Compound  Symmetry  Method  Remark  Result  experiment
rhombohedral YInSe₃  #160  r²SCAN+rVV10  -  density ρ 5.12 g/cm³; decomposition energy (negative if stable) 26 meV per atom; cohesion energy 4.43 eV/atom  -
monoclinic CuMn₁₅Se₁₅At  #8  DFT-HSE06  -  density ρ 4.54 g/cm³; decomposition energy (negative if stable) 27 meV per atom  -
hexagonal BaFCl  #187  DFT-r2SCAN  -  density ρ 4.299 g/cm³; mean nearest-neighbour (NN) spacing 2.808 angstrom; lattice parameter a 4.374 angstrom; lattice constant c 4.471 angstrom; Cl-site bond length averaged over the 12 nearest neighbours 3.373 angstrom  BaFCl (tetragonal, P4/nmm): density 4.51 g/cm³ (291 K)
tetragonal Ca₃Co₅Al₂Si₅  #107  DFT-r2SCAN  -  density ρ 4.36 g/cm³; decomposition energy (negative if stable) 92 meV per atom; cohesion energy 4.49 eV/atom; DOS at the Fermi level 0.41 per eV per atom  -
triclinic K₆AlO₃  #2  DFT-r2SCAN  -  density ρ 1.30 g/cm³; decomposition energy (negative if stable) 50 meV per atom; cohesion energy 3.19 eV/atom; DOS at the Fermi level 0.29 per eV per atom  -
monoclinic LuY₂ScGa₂Sb₂O₁₄  #12  DFT-r2SCAN  -  density ρ 6.49 g/cm³; cohesion energy 5.83 eV/atom  -
amorphous Ta59Nb41 oxide  -  r²SCAN+rVV10  a learned potential made the glass  density ρ 6.00 g/cm³  -
melt-quenched amorphous Sb₃₅As₅Se₄₈Te₁₂  -  r²SCAN+rVV10  a learned potential made the glass  density ρ 5.298 g/cm³; elastic modulus 19.6 GPa; mean coordination number (MCN) 2.58; avg. bond length 2.674 angstrom; formation energy per atom -0.131 eV/atom  -
melt-quenched amorphous Hf₀.₇₄Y₀.₁₅Si₀.₁₁O₁.₄N₀.₃₅  -  r²SCAN+rVV10  a learned potential made the glass  density ρ 8.34 g/cm³  -
rhombohedral HoBiS₃  #161  DFT-r2SCAN  -  density ρ 5.96 g/cm³; decomposition energy (negative if stable) 30 meV per atom  -
Li3MgBe2P3  I4mm  DFT-r2SCAN  -  density ρ 2.04 g/cm³; decomposition energy (negative if stable) 64 meV per atom; cohesion energy 3.37 eV/atom  -
tetragonal Sr₂Ir₄InGe₃  #115  DFT-r2SCAN  -  density ρ 10.88 g/cm³; mean nearest-neighbour (NN) spacing 2.675 angstrom; lattice parameter a 4.296 angstrom; lattice constant c 10.56 angstrom; Sr-site bond length averaged over the 16 nearest neighbours 3.344 angstrom  -
monoclinic Sc₃MgIn₂  #12  DFT-r2SCAN  elastically unstable  density ρ 4.81 g/cm³  -
melt-quenched amorphous Ge₂₃In₁₈Se₅₂Te₇  -  r²SCAN+rVV10  a learned potential made the glass  density ρ 5.120 g/cm³; elastic modulus 28.544 GPa; mean coordination number (MCN) 3.223; avg. bond length 2.595 angstrom; formation energy per atom -0.327 eV/atom  -
orthorhombic Sc₁₂Co₄IrSn  #71  DFT-r2SCAN  -  density ρ 5.14 g/cm³; decomposition energy (negative if stable) 2 meV per atom; cohesion energy 4.72 eV/atom; DOS at the Fermi level 0.55 per eV per atom  -
Ge5Te3  R-3m  r²SCAN+rVV10  -  density ρ 5.76 g/cm³; decomposition energy (negative if stable) 97 meV per atom; cohesion energy 3.43 eV/atom; DOS at the Fermi level 0.09 per eV per atom  -